{"formula": "rhombohedral Bi2C2Zr3", "sg": "R-3m, rhombohedral", "xc": "r2SCAN", "unit cell volume (hexagonal axes) [Å³]": 427.6, "number of atoms in the cell": 21}
{"formula": "rhombohedral O6TiV3", "sg": "R3, rhombohedral", "xc": "HISS", "unit cell volume (hexagonal axes, Z = 3) [Å³]": 306.2}
{"formula": "monoclinic Ag2Cl2CsI", "sg": "P2_1/m, monoclinic", "xc": "PBEsol", "unit cell volume [Å³]": 380.0, "number of formula units Z": 2}
{"formula": "L10 FePd", "sg": "P4/mmm", "xc": "MACE-MPA-0 (machine-learned potential)", "unit cell volume (2 atoms) [Å³]": 28.05}